## Ta7Co6 (R-3m)
r2SCAN results
highest phonon frequency: 324 cm-1
mean phonon frequency: 166 cm-1
Debye temperature of the mean phonon frequency: 318 K
widest phonon gap: 10 cm-1
zero point energy: 30.8 meV/atom
isochoric specific heat at 298 K: 0.189 J/(g K)

## PdAu6In2 (C2/m)
r2SCAN results
resistivity times mean free path along worst axis: 14.1 ×10⁻¹⁶ Ω m²

## TbRuSi (Pnma)
r2SCAN results
plasma energy: 2.9 eV
root mean square Fermi speed: 0.27 ×10⁶ m/s
coupling weighted logarithmic mean phonon energy: 17 meV
coupling weighted root mean square phonon energy: 22 meV
lambda times mean square phonon energy: 260 meV²
phonon energy below which half of lambda lies: 16 meV

## cubic diamond (C), Mg(C)-Mg(C)
HSE06 results
remark: Mg_C–Mg_C(+2) is lower with its parts further apart; Mg_C–Mg_C(+2) may not be converged; a lower state of Mg_C–Mg_C(+2) may be missing
net spin moment (charge +2): 4 μB

## Sr2MgGa2 (P4/mbm)
r2SCAN results
field gradient Vzz (Sr): 4.53 ×10²¹ V/m²
field gradient's asymmetry (Sr): 0.03
quadrupole coupling size (Sr): 33.4 MHz
highest NQR line (Sr): 5.57 MHz
field gradient Vzz (Mg): 1.16 ×10²¹ V/m²
field gradient's asymmetry (Mg): 0.00

## In2GeS4 (C2/m), holes
HSE06+SOC results
Seebeck coefficient at 900 K (doping 1e+18 per cm³): 660 μV/K
Seebeck coefficient at 900 K (doping 1e+19 per cm³): 482 μV/K
Seebeck coefficient at 900 K (doping 1e+20 per cm³): 287 μV/K
Seebeck coefficient at 900 K (doping 1e+21 per cm³): 114 μV/K

## Nb3AlC (Cmcm)
r2SCAN results
mean Bader basin volume (Nb): 15.9 Å³
mean Bader basin volume (Al): 16.3 Å³
mean Bader basin volume (C): 11.4 Å³

## TlYTe2 (R-3m), 300 K
r2SCAN+rVV10 results
cubic forces at classical thermal displacements percent of harmonic: 22
four phonon percent of heat carrying phonons scattering: 17
tunnelling percent of conductivity: 6

## CuGaTe2 (P-4m2)
mBEEF results
remark: doubtful: the gap is so narrow that the bands may be crossed or inverted
calculated smallest direct gap: 0.171 eV
measured: CuGaTe2 (chalcopyrite, I-42d): band gap 1.23 eV

## CaTi3O(PO4)3 (P21/m)
r2SCAN+U results
field gradient Vzz (Ca): -1.77 ×10²¹ V/m²
field gradient's asymmetry (Ca): 0.81
quadrupole coupling size (Ca): 1.75 MHz
highest NQR line (Ca): 0.348 MHz

## BaLaCuS2Se (Cmcm), +3% biaxial strain in the (100) plane, other dimensions held
r2SCAN results
remark: doubtful
energy relative to the unstrained cell: 13.13 meV/atom

## La2AlGe2 (C2/c)
r2SCAN results
plasma frequency: 2.82 eV
rms Fermi velocity: 3.98 ×10⁵ m/s
resistivity times mean free path: 28.8 ×10⁻¹⁶ Ω m²
lowest plasma frequency: 1.85 eV
highest plasma frequency: 3.65 eV
resistivity times mean free path along best axis: 19.2 ×10⁻¹⁶ Ω m²

## ZrSnGe2O7 (C2)
r2SCAN results
field gradient Vzz (Zr): -8.30 ×10²¹ V/m²
field gradient's asymmetry (Zr): 0.10
quadrupole coupling size (Zr): 35.3 MHz
highest NQR line (Zr): 10.6 MHz
field gradient Vzz (Sn): 15.6 ×10²¹ V/m²
field gradient's asymmetry (Sn): 0.72

## K4P3 (Cmcm)
r2SCAN+rVV10 results
elastic constant (C11): 43.3 GPa
elastic constant (C12): 18.3 GPa
elastic constant (C13): 13.5 GPa
elastic constant (C22): 33.6 GPa
elastic constant (C23): 8.0 GPa
elastic constant (C33): 38.6 GPa

## TiO(SO3) (P21/c)
r2SCAN results
density: 3.01 g/cm³
energy above competing phases: 100 meV/atom
cohesive energy: 5.35 eV/atom

## CaRhO (P42/mmc)
PBEsol results
calculated band gap: 0.00 eV

## HfTi3O8 (P-1)
r2SCAN results
magnetic moment: 0.00 μB/atom

## gamma2-Mn5Al8
r2SCAN results
remark: metallic, and in good metals electrons carry most of the heat
bulk over shear modulus: 1.40
longitudinal sound speed: 6.26 km/s
transverse sound speed: 3.79 km/s
mean sound speed: 4.19 km/s
Debye temperature: 512 K
minimum lattice thermal conductivity: 1.3 W/(m K)

## TaWMo2P4 (11-20) (P3m1), thickness t = 6.4 Å
r2SCAN results
mean distance to the nearest neighbour: 2.407 Å
distance between the film's outermost nuclei: 5.244 Å
shortest distance between two atoms: 2.351 Å

## In4Ga2P3As3 (P3m1), 4 GPa
HSE06 results
calculated smallest direct gap: 1.045 eV

## NaInZrSe3 (P21/m)
r2SCAN results
lowest optical phonon at the zone centre (negative if imaginary): 47.53 cm⁻¹

## In3AsP2 (Cc), V(As) defect, growth conditions giving the lowest defect formation energy
r2SCAN+rVV10 with HSE06 band edges results
remark: further charges may be stable
formation energy with Fermi level at valence band top (charge +1): 1.55 eV
formation energy with Fermi level at valence band top (charge 0): 2.28 eV
formation energy with Fermi level at valence band top (charge -1): 2.92 eV
formation energy with Fermi level at valence band top (charge -2): 4.47 eV
formation energy with Fermi level at valence band top (charge -3): 6.02 eV

## CsRbAgBi (Amm2)
PBEsol results
volume: 40.4 Å³/atom

## P21/m HfSe3(001)/P-4m2 CdZnTe2(100) [zincblende (110)] interface
r2SCAN+rVV10 with HSE06 band edges results
valence offset (film less substrate): -0.24 eV
conduction offset (film less substrate): -0.94 eV